DFT results

GaHgSTe (space group P3̄m1) by DFT-LDA => unit-cell volume (8 atoms) 192.7 Å³
rocksalt ScS (space group Fm3̄m) by DFT-LDA => cell volume (Z = 4) 132.1 Å³, volume per atom 16.52 Å³
AuRbF₄ (space group P4/mmm) by DFT (PBEsol) => unit-cell volume 117.2 Å³, number of formula units Z 1
HfMnN (space group P2₁/m) by r2SCAN meta-GGA => unit cell volume 150.6 Å³, number of formula units Z 4
CeYO2Te (space group I4mm) by r2SCAN meta-GGA => volume of the conventional unit cell (Z = 2) 203.6 Å³
Zn₃Li (space group P6/mmm) by r2SCAN meta-GGA => cell volume 127.4 Å³, number of atoms in the cell 8
Al₂CaS₄ (space group Cccm) by r2SCAN meta-GGA => volume of the conventional unit cell 616.5 Å³, number of atoms in the cell 28, volume per atom 22.02 Å³
Th₂Cu₃K₃S₇ (space group Cmcm) by optB88-vdW => unit cell volume (Z = 4) 1406 Å³
Ga₂BeSiN₄ (space group Pc) by r2SCAN meta-GGA => unit-cell volume 311.7 Å³, number of formula units Z 4
CuAuK₂Te₂ (space group C2/m) by PET-OMat-S+D3(BJ) (machine-learned potential) => unit cell volume 406.1 Å³, number of formula units Z 2, volume per atom 33.84 Å³
Hf₆Sc₂RbCsN₁₀ (space group Pm) by r2SCAN meta-GGA => unit cell volume 269.4 Å³, number of formula units Z 1
In5As3O3 (space group Pmm2) by r2SCAN meta-GGA => unit cell volume 281.0 Å³, number of atoms in the cell 11
LiSbO3 (space group R3c) by DFT (PBE) => volume of the unit cell (hexagonal axes) 319.8 Å³, number of formula units Z 6, volume per atom 10.66 Å³
PdCuSr₂O₅ (space group Cmc2₁) by r2SCAN meta-GGA => volume of the unit cell 469.4 Å³, number of formula units Z 4, volume per atom 13.04 Å³
EuCN2 (space group Pnma) by r2SCAN meta-GGA => cell volume 257.0 Å³, number of atoms in the cell 16, volume per atom 16.06 Å³
AuCuLaGe₂ (space group I4̄m2) by DFT (PBEsol) => unit cell volume 190.0 Å³, number of atoms in the cell 10
Ti₂HfO₆ (space group I4/mmm) by DFT-LDA => volume of the conventional unit cell 169.5 Å³, number of formula units Z 2
Ni₃La₂As₄ (space group P4̄m2) by r2SCAN meta-GGA => conventional cell volume 167.7 Å³, number of atoms in the cell 9
RhSBr (space group Pmmn) by rev-vdW-DF2 => volume of the unit cell 131.4 Å³, number of atoms in the cell 6
Rh₂KO₄ (space group Pm) by r2SCAN meta-GGA => cell volume (Z = 1) 100.6 Å³
AlCr₄SiB₄ (space group P2/m) by r2SCAN meta-GGA => volume of the unit cell 90.30 Å³, number of atoms in the cell 10
Hf4AuGeN2 (space group P-6m2) by r2SCAN meta-GGA => unit-cell volume 124.0 Å³, number of atoms in the cell 8, volume per atom 15.50 Å³
Mo3N (space group P6322) by r2SCAN+SOC => cell volume V 105.0 Å³, number of formula units Z 2
Li4SrSe2I2 (space group P4/mmm) by PET-OMat-S (machine-learned potential) => cell volume 258.3 Å³, number of atoms in the cell 9